Simulation summary

* AgVO3·H2O (space group Pnma): r²SCAN+rVV10 energy above the convex hull 57 meV per atom, E_coh 4.54 eV per atom, theoretical density 4.01 g/cm³
* radium palladium oxide Ra2PdO3 (space group Immm): DFT (r2SCAN) energy above the convex hull 0.0 meV per atom, E_coh 4.63 eV per atom, theoretical density 8.89 g/cm³, formation energy per atom including spin-orbit coupling -2.043 eV per atom
* layered LiRhO2: DFT (r2SCAN) energy above the convex hull 0.0 meV per atom, E_coh 4.60 eV per atom, theoretical density 6.27 g/cm³
* NH4SbF6 (space group C2/c): r²SCAN+rVV10 energy above the convex hull 0.0 meV per atom, E_coh 3.68 eV per atom, theoretical density 3.46 g/cm³, formation energy per atom including spin-orbit coupling -1.822 eV per atom
* lithium cerium manganese sulfide Li2CeMnS4 (space group Imma): DFT (r2SCAN) energy above the convex hull 37 meV per atom, E_coh 4.37 eV per atom, theoretical density 3.63 g/cm³
* K5Na(S2O6)2Cl2 (space group P4/mnc): DFT (r2SCAN) energy above the convex hull 18 meV per atom, E_coh 4.09 eV per atom, theoretical density 2.42 g/cm³
* barium gadolinium aluminum selenide Ba2GdAlSe5 (space group P-1): r²SCAN+rVV10 energy above the convex hull 0.0 meV per atom, E_coh 4.92 eV per atom, theoretical density 5.36 g/cm³
* rubidium magnesium gold selenide RbMgAuSe2 (space group Cmme): r²SCAN+rVV10 energy above the convex hull 0.0 meV per atom, E_coh 3.46 eV per atom, theoretical density 5.59 g/cm³, formation energy per atom including spin-orbit coupling -1.076 eV per atom
* PbFCl-type SrIF: r²SCAN+rVV10 energy above the convex hull 0.0 meV per atom, E_coh 4.60 eV per atom, theoretical density 4.90 g/cm³, formation energy per atom including spin-orbit coupling -3.165 eV per atom
* RbC2AsO6 (space group C2/c): DFT (r2SCAN) energy above the convex hull 65 meV per atom, E_coh 5.04 eV per atom, theoretical density 2.92 g/cm³